Calculated properties

When CsRb2SrBr5 (Immm) is calculated with r2SCAN+rVV10, the hole eff. mass (b direction) is 0.67 mₑ.

We ran r2SCAN on Ag2HfF8 (P-3m1) and found that its in-plane (ab) hole effective mass is 22 mₑ and its c-axis hole mass mh,c is 0.21 mₑ.

We ran r2SCAN+rVV10 on Tl3ScSb2S6 (C2/m) and found that its m* of holes at 2° from the normal to (001) is 0.80 mₑ and its effective mass of holes in the plane normal to that direction is 0.40 mₑ.

When SrCd2F6 (P-31m) is calculated with r2SCAN, the in-plane (ab) hole effective mass is 4.2 mₑ and the c-axis hole mass mh,c is 13 mₑ.

We ran r2SCAN+rVV10 on C11H12O6 (P-1) and found that its hole effective mass at 22° from [1−10] is 5.3 mₑ, its effective hole mass along a direction 20° from the a axis is 7.4 mₑ and its m* of holes at 6° from the normal to (001) is 18 mₑ.

When TlHg3As2Cl3 (Pbcm) is calculated with r2SCAN+rVV10, the hole eff. mass (b direction) is 0.26 mₑ, the c-axis hole mass mh,c is 0.35 mₑ and the effective mass of holes in the a direction is 1.3 mₑ.

We ran r2SCAN+U on NaCo3(HPO4)2(PO4) (C2/c) and found that its hole effective mass at 15 degrees from the direction perpendicular to the bc plane is 9.4 mₑ, its hole eff. mass (b direction) is 28 mₑ and its valence-band hole effective mass at an angle of 15° to c is 34 mₑ.

We ran r2SCAN on PdB2O4 (I-42d) and found that its in-plane (ab) hole effective mass is 4.5 mₑ and its c-axis hole mass mh,c is 4.2 mₑ.

When LiAgCaCl4 (Imma) is calculated with r2SCAN, the c-axis hole mass mh,c is 2.2 mₑ, the effective mass of holes in the a direction is 4.1 mₑ and the hole eff. mass (b direction) is 4.5 mₑ.

When NaTlReCl6 (P-31c) is calculated with r2SCAN+rVV10, the in-plane (ab) hole effective mass is 5.2 mₑ and the c-axis hole mass mh,c is 2.5 mₑ.

When Li2Ni3AsO8 (R-3) is calculated with r2SCAN+U, the in-plane (ab) hole effective mass is 2.4 mₑ and the c-axis hole mass mh,c is 1.7 mₑ.

When NaZnAsO4·2H2O (P-1) is calculated with r2SCAN, the hole effective mass at 17° from [110] is 10 mₑ, the hole effective mass at 20° from [1−10] is 17 mₑ and the m* of holes at 6° from the normal to (001) is 39 mₑ.